BiAlTeO6 (P312, #149) by r²SCAN -> V/N 12.4 Å³/atom
Pd2Pt3Ag4 (Fmm2) by EAM (force field) -> V/N 15.3 Å³/atom